Simulation summary

r2SCAN+rVV10 with HSE06 band edges gives a L12-ordered CuAu3(100) contact on orthorhombic BaZnF4(010) (remark: this method failed a lab check: a barrier's change between two metals on one substrate) a φBn of 2.06 eV and a φBp of 5.10 eV.